| Crystal | Symmetry | System | Functional | Result |
|---|---|---|---|---|
| C1 Mn3 Sn1 | Pm$\bar{3}$m | - | r2SCAN+DMFT at 600 K with a fixed double counting, paramagnetic | DMFT gap in the paramagnetic phase 0.0 eV; max. local √⟨m_z²⟩ (DMFT) 2.90 μ_B; largest PM-state long-lived site magnetic moment along one axis calculated with DMFT 2.35 μ_B |
| ZrNbP | Pnma | (112) surface | r²SCAN | work function 3.80 eV |
| C3 Sn2 Ti1 | P6$_3$mc | - | r²SCAN | lowest ω$_{opt}$(Γ) (< 0 if imaginary) 46.84 cm^-1; mean phonon thermal conductivity κ$_{ph}$ at a temperature of 300 K 77.68 W/(m K); basal-plane (⊥ c) lattice thermal conductivity at T = 300 K 96.39 W/(m K); c-axis phonon thermal conductivity κ$_{ph}$ at T = 300 K 40.25 W/(m K); average κ$_L$ at 300 K (isotopically pure) 104.3 W/(m K) |
| As2 Co2 Sr1 | I4/mmm | - | r²SCAN | average Bader charge of Sr 1.42 e; average Bader charge of Co 0.10 e; average Bader charge of As -0.81 e |